Calculated properties

r²SCAN predicts that ordered BaHf0.75Ti0.25O3 (Amm2, orthorhombic) has a vibrational entropy (50 K) of 10.0 J/(mol K), a vibrational entropy (100 K) of 36.0 J/(mol K), a vibrational entropy (200 K) of 85.0 J/(mol K), a vibrational entropy (298 K) of 123.5 J/(mol K), a vibrational entropy (600 K) of 201.5 J/(mol K) and a vibrational entropy (1000 K) of 263.0 J/(mol K).
r2SCAN+U gives K3Ca2UO6 (C2/m, monoclinic) a vibrational entropy (50 K) of 19 J/(mol K), a vibrational entropy (100 K) of 76 J/(mol K), a vibrational entropy (200 K) of 197 J/(mol K), a vibrational entropy (298 K) of 293 J/(mol K), a vibrational entropy (600 K) of 486 J/(mol K) and a vibrational entropy (1000 K) of 635 J/(mol K).
r²SCAN gives TiAuIn (F-43m) a vibrational entropy (50 K) of 12.6 J/(mol K), a vibrational entropy (100 K) of 38.4 J/(mol K), a vibrational entropy (200 K) of 80.1 J/(mol K), a vibrational entropy (298 K) of 107.7 J/(mol K), a vibrational entropy (600 K) of 158.7 J/(mol K) and a vibrational entropy (1000 K) of 196.5 J/(mol K).
r2SCAN+U predicts that CeB4O6(OH)2Cl (Cc, monoclinic) has a vibrational entropy (50 K) of 13 J/(mol K), a vibrational entropy (100 K) of 51 J/(mol K), a vibrational entropy (200 K) of 131 J/(mol K), a vibrational entropy (298 K) of 206 J/(mol K), a vibrational entropy (600 K) of 390 J/(mol K) and a vibrational entropy (1000 K) of 562 J/(mol K).
r2SCAN+U gives RbRa2Ni2F9 (R3m, rhombohedral) a vibrational entropy (50 K) of 45 J/(mol K), a vibrational entropy (100 K) of 137 J/(mol K), a vibrational entropy (200 K) of 301 J/(mol K), a vibrational entropy (298 K) of 420 J/(mol K), a vibrational entropy (600 K) of 650 J/(mol K) and a vibrational entropy (1000 K) of 825 J/(mol K).
r²SCAN gives NaBaIrH6 (F-43m) a vibrational entropy (50 K) of 25.2 J/(mol K), a vibrational entropy (100 K) of 63.0 J/(mol K), a vibrational entropy (200 K) of 116.1 J/(mol K), a vibrational entropy (298 K) of 156.6 J/(mol K), a vibrational entropy (600 K) of 252.9 J/(mol K) and a vibrational entropy (1000 K) of 344.7 J/(mol K).
r²SCAN gives RbPd2O3 (R-3m, rhombohedral) a vibrational entropy (50 K) of 16.2 J/(mol K), a vibrational entropy (100 K) of 45.6 J/(mol K), a vibrational entropy (200 K) of 98.4 J/(mol K), a vibrational entropy (298 K) of 141.6 J/(mol K), a vibrational entropy (600 K) of 234.0 J/(mol K) and a vibrational entropy (1000 K) of 307.2 J/(mol K).
r2SCAN+rVV10 gives C12H10MnN4O10 (C2/c, monoclinic) a vibrational entropy (50 K) of 37 J/(mol K), a vibrational entropy (100 K) of 122 J/(mol K), a vibrational entropy (200 K) of 285 J/(mol K), a vibrational entropy (298 K) of 422 J/(mol K), a vibrational entropy (600 K) of 773 J/(mol K) and a vibrational entropy (1000 K) of 1128 J/(mol K).
r²SCAN gives BaBiSbO6 (P-31c, trigonal) a vibrational entropy (50 K) of 24.3 J/(mol K), a vibrational entropy (100 K) of 65.7 J/(mol K), a vibrational entropy (200 K) of 141.3 J/(mol K), a vibrational entropy (298 K) of 204.3 J/(mol K), a vibrational entropy (600 K) of 341.1 J/(mol K) and a vibrational entropy (1000 K) of 450.0 J/(mol K).
r²SCAN gives Mg3SeS2 (Immm, orthorhombic) a vibrational entropy (50 K) of 8.4 J/(mol K), a vibrational entropy (100 K) of 42.6 J/(mol K), a vibrational entropy (200 K) of 114.6 J/(mol K), a vibrational entropy (298 K) of 166.8 J/(mol K), a vibrational entropy (600 K) of 266.4 J/(mol K) and a vibrational entropy (1000 K) of 342.0 J/(mol K).
r2SCAN+U gives SrCr2F6 (C2/m, monoclinic) a vibrational entropy (50 K) of 28.8 J/(mol K), a vibrational entropy (100 K) of 82.8 J/(mol K), a vibrational entropy (200 K) of 180.9 J/(mol K), a vibrational entropy (298 K) of 254.7 J/(mol K), a vibrational entropy (600 K) of 400.5 J/(mol K) and a vibrational entropy (1000 K) of 512.1 J/(mol K).
r2SCAN+rVV10 gives Y2MnSe4 (Fd-3m, cubic) a vibrational entropy (50 K) of 33.6 J/(mol K), a vibrational entropy (100 K) of 98.7 J/(mol K), a vibrational entropy (200 K) of 198.1 J/(mol K), a vibrational entropy (298 K) of 263.2 J/(mol K), a vibrational entropy (600 K) of 382.9 J/(mol K) and a vibrational entropy (1000 K) of 471.1 J/(mol K).
r2SCAN+U predicts that TiWO4 (P2/m, monoclinic) has a vibrational entropy (50 K) of 6.6 J/(mol K), a vibrational entropy (100 K) of 25.2 J/(mol K), a vibrational entropy (200 K) of 69.6 J/(mol K), a vibrational entropy (298 K) of 109.8 J/(mol K), a vibrational entropy (600 K) of 199.2 J/(mol K) and a vibrational entropy (1000 K) of 271.8 J/(mol K).
r²SCAN predicts that Sn(AsO4)F (Pnma) has a vibrational entropy (50 K) of 12.6 J/(mol K), a vibrational entropy (100 K) of 40.6 J/(mol K), a vibrational entropy (200 K) of 97.3 J/(mol K), a vibrational entropy (298 K) of 144.2 J/(mol K), a vibrational entropy (600 K) of 245.7 J/(mol K) and a vibrational entropy (1000 K) of 329.0 J/(mol K).
r²SCAN gives BaRhF5 (P2_12_12_1, orthorhombic) a vibrational entropy (50 K) of 18.9 J/(mol K), a vibrational entropy (100 K) of 58.1 J/(mol K), a vibrational entropy (200 K) of 128.8 J/(mol K), a vibrational entropy (298 K) of 184.1 J/(mol K), a vibrational entropy (600 K) of 294.7 J/(mol K) and a vibrational entropy (1000 K) of 381.5 J/(mol K).
r2SCAN+rVV10 predicts that GeSb2Te4 (R3m, rhombohedral) has a vibrational entropy (50 K) of 64.4 J/(mol K), a vibrational entropy (100 K) of 152.6 J/(mol K), a vibrational entropy (200 K) of 263.2 J/(mol K), a vibrational entropy (298 K) of 331.1 J/(mol K), a vibrational entropy (600 K) of 451.5 J/(mol K) and a vibrational entropy (1000 K) of 540.4 J/(mol K). Measurements on GeSb2Te4 (layered tetradymite-like, R-3m) find a standard entropy of 308.25 J/(mol K) (298 K, silver-saturated, extrapolated from 455-505 K, EMF of galvanic cells).